DFT results

DFT-PBEsol run on cesium silver zirconium selenide Cs2Ag2ZrSe4 (C222, No. 21) (remark: doubtful) finished: m_e* = 0.33 m0